Computed values

- RhSbSe (space group P2_13, #198): DFT (r2SCAN) Frohlich coupling (hole) 0.15, Frohlich coupling (electron) 0.40
- Cs2MgSnTe4(100) (space group I-42m, #121), 13.6 Å thick film: PBEsol+D3(BJ) (remark: doubtful: it includes the strain energy of another functional's geometry) surface energy 0.38 J/m2